DFT results

Compound & Symmetry & Method & Cell volume (Z = 2) [Å³] \\
\hline
Ta$_{5}$Ga$_{3}$B & P6$_{3}$/mcm & r²SCAN & 274.9 \\